* Pd(111) in contact with corundum-structured Al₂O₃(11−20): r2SCAN+rVV10 with HSE06 band edges n-type barrier height 3.75 eV
* rhombohedral Ba₃LiO₆Ta (R-3c): r²SCAN modulus of rigidity 31.3 GPa, Young's modulus 84.5 GPa, Poisson's ratio ν 0.35, theoretical density 6.52 g cm⁻³, bulk modulus 91.5 GPa, elastic anisotropy index Aᵁ 1.9